crystal  space group  theory  ν of the strongest IR band [1/cm]  intensity of the strongest IR band [km/mol]  total IR intensity [km/mol]  highest longitudinal-optic (LO) polar mode frequency [1/cm]
βII-ZnLi2SiO4  -  r2SCAN meta-GGA  870  851  4341  993
ZnHgSe2  Pmn21  r²SCAN+rVV10 and r²SCAN  150  127  739  229